DFT results

CrNi12Zn3 (P4/mmm)
functional: DFT-r2SCAN
formation energy per atom: -0.08 eV atom⁻¹